Calculated properties

cubic ZnGa2O4 (111) covered by trigonal GeO2 (10-10)
functional: r²SCAN+rVV10
separation work: 2.34 J m⁻²
minimum interfacial distance: 1.76 Å

AlCdAgTe3 (Cm)
functional: r²SCAN
r2SCAN electronic dielectric constant: 7.70

Fe2TlSe2 (Cmcm)
functional: r²SCAN
largest on-site spin moment (sphere-integrated): 3.04 μ_B

La2IrNi (R3m)
functional: r²SCAN+rVV10
enthalpy of formation: -0.44 eV atom⁻¹

GaTi2N (P6_3/mmc)
functional: PBEsol
shear modulus μ: 119 GPa
Young's modulus E: 289 GPa

(100)-oriented Ag3YP2S8 surface (C2/c), S-terminated, with Ag, S and S beneath
functional: r²SCAN
theoretical surface electronic gap: 2.28 eV

TiNiTeO6 (P-31c), at a temperature of 600 K
functional: r²SCAN+U
lattice component of thermal conductivity (κ_l): 3.7 W/m-K
lattice thermal conductivity κ_l in the absence of isotopic disorder: 3.8 W/m-K
lattice thermal conductivity at a crystallite size of 100 nm: 3.0 W/m-K
phonon thermal diffusivity D_ph: 1.1 mm²/s
ρc_v: 3.45 MJ/(m³ K)
heat-capacity-weighted anharmonic linewidth (% of frequency): 4.1

Pb3Zn3WO14P2 (P321)
functional: r²SCAN
electron polaron coupling constant α: 6.73
hole polaron coupling constant (Froehlich alpha): 10.6
average ħω_LO: 45 meV

Sc6Ge2SeS3 (C2/m)
functional: r²SCAN
plasma frequency: 3.74 eV
rms electron group velocity at E_F: 5.90 ×10⁵ m/s
ρλ: 21.5 ×10⁻¹⁶ Ω m²
min. plasma freq.: 3.34 eV
maximum plasma frequency: 3.94 eV
electrical resistivity times electron mean free path (ρ·λ) for transport along the best axis: 19.0 ×10⁻¹⁶ Ω m²

TaFe2AlC2 (P63/mmc), double counting: fixed, bands: r2scan, kelvin: 600
functional: r²SCAN+DMFT at 600 K with a fixed double counting, paramagnetic
DMFT bandgap E_g in the PM phase: 0.0 eV
correlation-induced mass enhancement calculated with DMFT: 1.25
DMFT electronic specific heat coefficient per formula unit: 9.3 mJ/(mol K²)
largest screened local moment along one axis from paramagnetic DMFT: 0.17 μ_B
maximum DMFT instantaneous local moment √⟨m_z²⟩: 1.67 μ_B

InBi2K3S6 (C2/m)
functional: r²SCAN+rVV10
atomic volume: 25.8 A^3/atom

monoclinic Cu2SiS3
functional: r²SCAN
single-crystal elastic constant C46: -12.7 GPa